Simulation summary

Calculations on Ba$_2$PaVO$_6$ (Fm$\bar{3}$m) with DFT-HSE06 yield a unit cell volume (Z = 4) of 590.4 Å³.
With DFT-PBEsol, we obtain for GaAl2N3 (I-4m2) a unit cell volume (12 atoms) of 129.3 Å³.
With MACE-MPA-0 (machine-learned potential), we obtain for anti-ThCr2Si2-type La$_2$BiO$_2$ a volume of the unit cell of 235.6 Å³, a number of atoms in the cell of 10 and a volume per atom of 23.56 Å³.
With HISS, we obtain for Ca2CdCuGa6 (C222) a unit-cell volume (20 atoms) of 393.5 Å³.
With EAM (force field), we obtain for NiFe (P4mm) a unit cell volume (Z = 3) of 67.84 Å³.
Calculations on La3Cu3Bi4 (I-43d) with HSEsol yield a volume of the conventional unit cell of 986.8 Å³ and a number of atoms in the cell of 40.
Calculations on Cs$_2$PdHgICl$_5$ (I4mm) with DFT-PBE yield a cell volume of 691.6 Å³, a number of atoms in the cell of 20 and a volume per atom of 34.58 Å³.
With DFT-r2SCAN, we obtain for Th2BeC2 (I4/mmm) a unit cell volume of 171.1 Å³ and a number of atoms in the cell of 10.
Calculations on Ti$_2$WB$_4$ (Imm2) with DFT-r2SCAN yield a unit cell volume (Z = 2) of 133.0 Å³ and a volume per atom of 9.500 Å³.
With PET-OMat-S (machine-learned potential), we obtain for YLaSi$_2$ (Amm2) a unit-cell volume (Z = 2) of 190.7 Å³ and a volume per atom of 23.83 Å³.
Calculations on Mn (Im$\bar{3}$m) with PET-OMat-S (machine-learned potential) yield a unit cell volume (2 atoms) of 22.62 Å³ and a volume per atom of 11.31 Å³.
With Stillinger-Weber (force field), we obtain for ZnCd$_4$S$_2$Te$_3$ (Cm) a unit cell volume of 575.6 Å³ and a number of formula units Z of 2.
Calculations on Pb2SnF8 (C2/m) with MS-B86bl yield a cell volume V of 392.3 Å³ and a number of atoms in the cell of 22.
With MS-B86bl, we obtain for Ti$_4$InGa (C2/m) a conventional cell volume of 208.3 Å³ and a number of formula units Z of 2.
With DFT-PBE, we obtain for MgCuNF (P3m1) a cell volume V of 56.33 Å³ and a number of atoms in the cell of 4.
Calculations on InGa2AlAs4 (C2/m) with DFT-HSE06 yield a unit-cell volume of 318.4 Å³ and a number of atoms in the cell of 16.
Calculations on KBrF$_6$ (R$\bar{3}$m) with DFT-PBEsol yield a unit cell volume (hexagonal axes) of 369.9 Å³ and a number of atoms in the cell of 24.
Calculations on Li$_3$WO$_3$F$_3$ (R3) with DFT-r2SCAN yield a unit cell volume (hexagonal axes, 30 atoms) of 305.6 Å³.
Calculations on ordered ZnSiP$_{0.5}$As$_{1.5}$ (C2) with DFT-PBEsol yield a unit cell volume of 330.7 Å³ and a number of atoms in the cell of 16.
Calculations on SrPb$_4$Se$_5$ (Immm) with DFT-PBEsol yield a cell volume V of 573.7 Å³, a number of formula units Z of 2 and a volume per atom of 28.68 Å³.
Calculations on ordered Mg$_{0.5}$Zn$_{0.5}$KF$_3$ (Fm$\bar{3}$m) with DFT-PBEsol yield a cell volume V (40 atoms) of 520.4 Å³.
With r²SCAN+rVV10, we obtain for Sc2In4O9 (P-3c1) a cell volume V (Z = 2) of 369.6 Å³.
Calculations on ordered Zn$_{0.5}$Hg$_{0.5}$S$_{0.5}$Te$_{0.5}$ (Pmm2) with Stillinger-Weber (force field) yield a volume of the conventional unit cell of 105.7 Å³ and a number of atoms in the cell of 4.
Calculations on CaDyTiNbO$_4$N$_2$ (P2$_1$) with MS2 yield a cell volume (20 atoms) of 235.4 Å³.
Calculations on LaNiP (I4$_1$md) with DFT-PBE yield a volume of the conventional unit cell of 230.4 Å³, a number of atoms in the cell of 12 and a volume per atom of 19.20 Å³.
With r²SCAN+D4, we obtain for ZnCd3S4 (P-43m) a volume of the conventional unit cell of 188.2 Å³ and a number of formula units Z of 1.
Calculations on GaB$_5$P$_6$ (Cm) with GFN1-xTB (tight binding) yield a cell volume of 327.3 Å³, a number of atoms in the cell of 24 and a volume per atom of 13.64 Å³.
Calculations on powellite (CaMoO$_4$) with PET-OMat-S (machine-learned potential) yield a conventional cell volume (Z = 4) of 322.6 Å³ and a volume per atom of 13.44 Å³.
With DFT-r2SCAN, we obtain for InTaSe$_2$ (P$\bar{6}$m2) a volume of the conventional unit cell of 92.40 Å³, a number of formula units Z of 1 and a volume per atom of 23.10 Å³.
With DFT-PBEsol, we obtain for Ca$_2$LaPt$_2$PdGe$_3$ (Amm2) a unit cell volume of 354.8 Å³, a number of atoms in the cell of 18 and a volume per atom of 19.71 Å³.
With DFT-r2SCAN, we obtain for YFe$_2$B$_2$ (I4/mmm) a cell volume V of 119.1 Å³ and a number of atoms in the cell of 10.
With MEAM (force field), we obtain for one-dimensional long-period superstructure PdCu$_3$ (P4/mmm) a cell volume (28 atoms) of 336.9 Å³ and a volume per atom of 12.03 Å³.